According to PET-OMAD-S (machine-learned potential), RuTa₂Zr in #99 has an enthalpy of formation of -0.22 eV per atom.
At the r2SCAN+U level, a (11-1)-oriented surface of Ni₂P₂O₇ (nickel diphosphate) in #12 (half a layer of O termination above half a layer of O and P) shows a sphere-integrated magnetisation of the outermost nickel atoms of 1.68 μB.
According to r²SCAN, Ta3Al3B in Fd-3m has a free-carrier plasma frequency of 1.97 eV, a root-mean-square Fermi velocity of 2.77 ×10⁵ m/s and a ρ·λ of 37.9 ×10⁻¹⁶ Ω m².
At the r²SCAN level, Ag₃ZrSi in #63 shows a mass per unit volume of 8.38 g cm⁻³, an energy relative to competing phases of 62 meV atom⁻¹, a cohesive energy (E_coh) of 4.12 eV per atom and a DOS at EF of 0.30 per eV per atom.
According to r²SCAN, Mo₆W₃VNb₂ in #71 has a Bader partial charge averaged over Nb sites of 0.68 e, a Bader partial charge averaged over V sites of 0.78 e, a Bader partial charge averaged over W sites of -0.44 e and a Bader partial charge averaged over Mo sites of -0.13 e.
According to r2SCAN + SOC, BaLaAuSe2S in Cmcm has an intrinsic σ/τ at 900 K of 0.00015 ×10¹⁸ per Ω m s.
According to r²SCAN, AuCuCaP in #129 has a stiffness matrix element C11 of 151 GPa, a stiffness matrix element C12 of 75.2 GPa, a stiffness matrix element C13 of 49.5 GPa, a stiffness matrix element C33 of 89.7 GPa, a stiffness matrix element C44 of 13.3 GPa and a stiffness matrix element C66 of 66.6 GPa.
According to r2SCAN+rVV10, Pt₂CoTe₆ in #12 has an unscreened Drude plasma frequency ħω_p of 2.45 eV, a smallest principal Drude plasma energy ħω_p of 2.10 eV, an energy of the lowest plasmon mode of 18.38 eV, an αs (opaque sample) of 53 %, a visible transmittance T_vis at a film thickness of 10 nm of 25 % and an energy width ΔE of the hyperbolic window of 0.00 eV.
According to HSE06, the (110) beta-CrRbCl₃ surface in #12 (12.0 Å thin film) (remark: not the ground state) has a surface electron affinity of 1.90 eV.
According to r²SCAN, GaPdCoMn in #216 has a Bader partial charge averaged over Mn sites of 0.72 e, a Bader partial charge averaged over Co sites of -0.14 e, a Bader partial charge averaged over Pd sites of -0.90 e and a Bader partial charge averaged over Ga sites of 0.32 e.
At the r²SCAN level, the (01-15) surface of Nb2Ru3Ge2 in R3m (ending in Nb over Ru and Ge and, on the other side, ending in Ge over Ru and Nb) shows a mean E_surf of 2.25 J m-2 and a mean direction-averaged surface stress (tensile positive) of 2.2 N/m.
According to r2SCAN+rVV10, Er₂Cs₃Br₉ in #167 (at a temperature of 300 K) has a lattice thermal conductivity along the a axis within a single 100 nm grain of 0.27 W m⁻¹ K⁻¹, a κL ∥ b (within one 100 nm grain) of 0.27 W m⁻¹ K⁻¹ and a lattice thermal conductivity κL of an individual 100 nm crystallite along the c axis of 0.34 W m⁻¹ K⁻¹.
At the WC level, Cu₂Au₁₃ in #2 (remark: doubtful: it includes the strain energy of another functional's geometry) shows an enthalpy of formation of 0.00 eV per atom.
According to r²SCAN, RhRuMn₆ in #123 has a Ru local moment of 0.41 μB and a Rh local moment of 0.35 μB.
According to DD-RSH-CAM, the point defect Sc(Al) in zinc aluminate spinel in #227 (site fraction 1/16) has a calculated max. energy gap near EF of 7.989 eV and a calculated energy separation between the highest filled and lowest empty states of 7.989 eV.
At the r2SCAN+rVV10 level, C₈H₁₈Si₂ in #14 shows a 3p-projected electron count per Si site in the occupied bands of 1.9, a 2p-projected electron count per C site in the occupied bands of 3.5, a band center ε_2p − E_VBM of occupied C states of -2.78 eV, a 1s-projected electron count per H site in the occupied bands of 0.8 and a band center ε_1s − E_VBM of occupied H states of -5.05 eV.